{"formula": "tetragonal H2NNa", "sg": "P-421m", "case": "(001) biaxial strain, ε = -1%", "xc": "rVV10", "elastic strain energy [meV atom⁻¹]": 0.349, "average in-plane normal stress (+ tensile, − compressive) [GPa]": -0.576}
{"formula": "rhombohedral IGZO", "sg": "R3m", "case": "-3% biaxial strain parallel to (0001), zero out-of-plane strain", "xc": "PBEsol", "elastic strain energy [meV atom⁻¹]": 30.55, "average in-plane normal stress (+ tensile, − compressive) [GPa]": -14.00}
{"formula": "orthorhombic HgMgTe4Zn2", "sg": "Amm2", "case": "(010) biaxial strain, ε = -1%", "xc": "r2SCAN", "elastic strain energy [meV atom⁻¹]": 1.686, "average in-plane normal stress (+ tensile, − compressive) [GPa]": -0.833}
{"formula": "orthorhombic Cu2Rh5", "sg": "Immm", "case": "+1.2% [001] uniaxial strain", "xc": "r2SCAN", "elastic strain energy [meV atom⁻¹]": 1.455, "axial stress under uniaxial loading (tensile positive) [GPa]": 3.050}
{"formula": "cubic F6GaY", "sg": "Fm-3m", "case": "(001) biaxial strain, ε = +1%", "xc": "PBEsol", "elastic strain energy [meV atom⁻¹]": 2.573, "average in-plane normal stress (+ tensile, − compressive) [GPa]": 2.415}
{"formula": "rhombohedral Ge4Se4SnTe", "sg": "R3m", "case": "(0001) biaxial strain, ε = -1.5%", "xc": "r2SCAN", "elastic strain energy [meV atom⁻¹]": 2.629, "average in-plane normal stress (+ tensile, − compressive) [GPa]": -1.032}
{"formula": "cubic BC3Hf4", "sg": "Pm-3m", "case": "+0.8% [111] uniaxial strain", "xc": "PET-MAD-S 1.6 (machine-learned potential)", "elastic strain energy [meV atom⁻¹]": 0.815, "axial stress under uniaxial loading (tensile positive) [GPa]": 2.657}
{"formula": "Ga6PAs5", "sg": "C2", "case": "+3% uniaxial strain along [100]", "xc": "GFN1-xTB (tight binding)", "elastic strain energy [meV atom⁻¹]": 4.619, "axial stress under uniaxial loading (tensile positive) [GPa]": 2.095}
{"formula": "ZrMo2O8", "sg": "Pmn21", "case": "+0.8% biaxial strain in the (001) plane", "xc": "r2SCAN", "elastic strain energy [meV atom⁻¹]": 0.786, "average in-plane normal stress (+ tensile, − compressive) [GPa]": 0.849}
{"formula": "monoclinic Cd4HgSe3Te2", "sg": "Cm", "case": "(100) biaxial strain, ε = -1.5%", "xc": "Stillinger-Weber (force field)", "elastic strain energy [meV atom⁻¹]": 3.902, "average in-plane normal stress (+ tensile, − compressive) [GPa]": -1.396}
{"formula": "β-gallium oxide", "sg": "C2/m", "case": "+3% biaxial strain parallel to (010), zero out-of-plane strain", "xc": "vdW-DF-cx", "elastic strain energy [meV atom⁻¹]": 21.18, "average in-plane normal stress (+ tensile, − compressive) [GPa]": 9.854}
{"formula": "Ba2ZnSeO6", "sg": "Fm-3m", "case": "+1.2% biaxial strain in the (001) plane", "xc": "r2SCAN", "elastic strain energy [meV atom⁻¹]": 0.879, "average in-plane normal stress (+ tensile, − compressive) [GPa]": 0.866}
{"formula": "rhombohedral magnesium selenide", "sg": "R3m", "case": "+0.8% [1-100] uniaxial strain", "xc": "PET-MAD-S 1.6+D3(BJ) (machine-learned potential)", "elastic strain energy [meV atom⁻¹]": 0.219, "axial stress under uniaxial loading (tensile positive) [GPa]": 0.365}
{"formula": "TiFe4In", "sg": "F-43m", "case": "+2.4% biaxial strain in the (111) plane, other dimensions held", "xc": "LDA", "remark": "doubtful", "elastic strain energy [meV atom⁻¹]": 19.59, "average in-plane normal stress (+ tensile, − compressive) [GPa]": 10.09}
{"formula": "Cu2HgSiSe4", "sg": "I-42m", "case": "-4.5% biaxial strain in the (001) plane, other dimensions held", "xc": "r2SCAN", "elastic strain energy [meV atom⁻¹]": 47.43, "average in-plane normal stress (+ tensile, − compressive) [GPa]": -8.352}
{"formula": "rhombohedral Pb3SSe4Sn2", "sg": "R3m", "case": "(0001) biaxial strain, ε = -4.5%", "xc": "GAM", "elastic strain energy [meV atom⁻¹]": 19.49, "average in-plane normal stress (+ tensile, − compressive) [GPa]": -2.179}